First-principles data

We ran r2SCAN+rVV10 on O<sub>0.625</sub>Al<sub>0.25</sub>Si<sub>0.125</sub> glass (remark: a learned potential made the glass) and found that its vibrational specific heat (harmonic, T = 500 K) is 1.00 J g⁻¹ K⁻¹ and its vibrational specific heat (harmonic, T = 600 K) is 1.06 J g⁻¹ K⁻¹. When Si<sub>0.53</sub>Zr<sub>0.21</sub>La<sub>0.14</sub>P<sub>0.12</sub>O<sub>1.99</sub> glass is calculated with r2SCAN+rVV10 (remark: a learned potential made the glass), the vibrational specific heat (harmonic, T = 500 K) is 0.688 J g⁻¹ K⁻¹ and the vibrational specific heat (harmonic, T = 600 K) is 0.726 J g⁻¹ K⁻¹. When Nb<sub>0.37</sub>Al<sub>0.35</sub>La<sub>0.28</sub>O<sub>1.87</sub> glass is calculated with r2SCAN+rVV10 (remark: a learned potential made the glass), the vibrational specific heat (harmonic, T = 500 K) is 0.557 J g⁻¹ K⁻¹ and the vibrational specific heat (harmonic, T = 600 K) is 0.578 J g⁻¹ K⁻¹. We ran r2SCAN+rVV10 on As<sub>14</sub>Ge<sub>25</sub>Se<sub>61</sub> glass (remark: a learned potential made the glass) and found that its vibrational specific heat (harmonic, T = 100 K) is 0.218 J g⁻¹ K⁻¹, its vibrational specific heat (harmonic, T = 150 K) is 0.264 J g⁻¹ K⁻¹, its vibrational specific heat (harmonic, T = 200 K) is 0.287 J g⁻¹ K⁻¹, its vibrational specific heat (harmonic, T = 250 K) is 0.299 J g⁻¹ K⁻¹, its vibrational specific heat (harmonic, T = 300 K) is 0.306 J g⁻¹ K⁻¹ and its vibrational specific heat (harmonic, T = 400 K) is 0.314 J g⁻¹ K⁻¹. When amorphous In81Mg19 oxide is calculated with r2SCAN+rVV10 (remark: a learned potential made the glass), the vibrational specific heat (harmonic, T = 100 K) is 0.172 J g⁻¹ K⁻¹, the vibrational specific heat (harmonic, T = 150 K) is 0.255 J g⁻¹ K⁻¹, the vibrational specific heat (harmonic, T = 200 K) is 0.318 J g⁻¹ K⁻¹, the vibrational specific heat (harmonic, T = 250 K) is 0.363 J g⁻¹ K⁻¹, the vibrational specific heat (harmonic, T = 300 K) is 0.395 J g⁻¹ K⁻¹ and the vibrational specific heat (harmonic, T = 400 K) is 0.434 J g⁻¹ K⁻¹. When amorphous Hf49Ti23Zr16Sc12 oxide is calculated with r2SCAN+rVV10 (remark: a learned potential made the glass), the vibrational specific heat (harmonic, T = 100 K) is 0.143 J g⁻¹ K⁻¹, the vibrational specific heat (harmonic, T = 150 K) is 0.222 J g⁻¹ K⁻¹, the vibrational specific heat (harmonic, T = 200 K) is 0.285 J g⁻¹ K⁻¹, the vibrational specific heat (harmonic, T = 250 K) is 0.332 J g⁻¹ K⁻¹, the vibrational specific heat (harmonic, T = 300 K) is 0.367 J g⁻¹ K⁻¹ and the vibrational specific heat (harmonic, T = 400 K) is 0.411 J g⁻¹ K⁻¹. We ran r²SCAN on Zr<sub>0.5</sub>N<sub>0.4</sub>Ir<sub>0.1</sub> glass (remark: a learned potential made the glass) and found that its vibrational specific heat (harmonic, T = 500 K) is 0.329 J g⁻¹ K⁻¹ and its vibrational specific heat (harmonic, T = 600 K) is 0.336 J g⁻¹ K⁻¹. We ran r2SCAN+rVV10 on AlSiO<sub>x</sub>N<sub>y</sub> glass (Al:Si = 69:31, O:N = 68:32) (remark: a learned potential made the glass) and found that its vibrational specific heat (harmonic, T = 100 K) is 0.210 J g⁻¹ K⁻¹, its vibrational specific heat (harmonic, T = 150 K) is 0.377 J g⁻¹ K⁻¹, its vibrational specific heat (harmonic, T = 200 K) is 0.527 J g⁻¹ K⁻¹, its vibrational specific heat (harmonic, T = 250 K) is 0.654 J g⁻¹ K⁻¹, its vibrational specific heat (harmonic, T = 300 K) is 0.757 J g⁻¹ K⁻¹ and its vibrational specific heat (harmonic, T = 400 K) is 0.903 J g⁻¹ K⁻¹. We ran r2SCAN+rVV10 on Zr<sub>0.58</sub>Hf<sub>0.15</sub>Sc<sub>0.14</sub>Ta<sub>0.13</sub>O<sub>1.995</sub> glass (remark: a learned potential made the glass) and found that its vibrational specific heat (harmonic, T = 500 K) is 0.471 J g⁻¹ K⁻¹ and its vibrational specific heat (harmonic, T = 600 K) is 0.487 J g⁻¹ K⁻¹. When non-crystalline B<sub>17</sub>Ni<sub>50</sub>W<sub>33</sub> is calculated with r²SCAN (remark: a learned potential made the glass), the vibrational specific heat (harmonic, T = 100 K) is 0.140 J g⁻¹ K⁻¹, the vibrational specific heat (harmonic, T = 150 K) is 0.185 J g⁻¹ K⁻¹, the vibrational specific heat (harmonic, T = 200 K) is 0.211 J g⁻¹ K⁻¹, the vibrational specific heat (harmonic, T = 250 K) is 0.228 J g⁻¹ K⁻¹, the vibrational specific heat (harmonic, T = 300 K) is 0.238 J g⁻¹ K⁻¹ and the vibrational specific heat (harmonic, T = 400 K) is 0.251 J g⁻¹ K⁻¹. We ran r²SCAN on amorphous Co75Si15B10 (remark: a learned potential made the glass; some cells are partly ordered) and found that its vibrational specific heat (harmonic, T = 500 K) is 0.479 J g⁻¹ K⁻¹ and its vibrational specific heat (harmonic, T = 600 K) is 0.487 J g⁻¹ K⁻¹. We ran r2SCAN+rVV10 on Ge<sub>36</sub>S<sub>22</sub>Se<sub>42</sub> glass (remark: a learned potential made the glass) and found that its vibrational specific heat (harmonic, T = 500 K) is 0.365 J g⁻¹ K⁻¹ and its vibrational specific heat (harmonic, T = 600 K) is 0.368 J g⁻¹ K⁻¹.